{"compound": "tetragonal Ba4Co2Ag2CN", "space_group": "No. 139", "method": "AM05", "average volume per atom [Å^3/atom]": 24}